With r²SCAN, we obtain for BaMg6Al3 (P21/c) an avg. Bader vol. (Ba) of 29.2 Å3, an avg. Bader vol. (Mg) of 13.9 Å3 and an avg. Bader vol. (Al) of 42.6 Å3. Calculations on Cd4PbS4Se (R3m) with r²SCAN yield an electron band mass of 0.26 m0.